Calculated properties

Compound  Symmetry  Method  Remark  Magnetic moment [μB per formula unit]
AlCu2BTe4  I-4  r²SCAN  -  0.00
KIrF6  R-3m  mBEEF  another spin order may be lower  2.0
Cs2CaZnCl6  Fm-3m  r2SCAN+rVV10  -  0.00
FeYB  P4/nmm  r2SCAN+rVV10  -  1.63
In2Pt8Ni3Fe3  Fmm2  DFT-LDA  another spin order may be lower  12.57
CuPt12Co3  P4/mmm  r²SCAN  -  9.20
CoAl  R-3m  GGA-PBEsol  another spin order may be lower  0.60
Pa2Li3KS6  C2/m  r²SCAN  -  2.00
U3LaRb4Te8  R-3m  r2SCAN+rVV10  -  9.00
MnScB3C  Pbam  GGA-PBE  -  0.00
Cd2CrAl3O8  R-3m  r²SCAN  another spin order may be lower  3.00
GaAlS3  P31c  r2SCAN+rVV10  -  0.00